{"formula": "Pd2Cu", "sg": "#139", "xc": "PET-OMAD-S (machine-learned potential)", "volume of the unit cell (6 atoms) [Å³]": 81.03}
{"formula": "SnHfO4", "sg": "#65", "xc": "WC", "volume of the unit cell [Å³]": 150.2, "number of formula units Z": 2, "volume per atom [Å³]": 12.52}
{"formula": "ZnSiO3", "sg": "#155", "xc": "rigid-ion Morse (force field)", "unit cell volume (hexagonal axes) [Å³]": 268.6, "number of atoms in the cell": 30}
{"formula": "GeSi3O8", "sg": "#65", "xc": "PET-OMAD-S (machine-learned potential)", "unit-cell volume [Å³]": 197.7, "number of formula units Z": 2}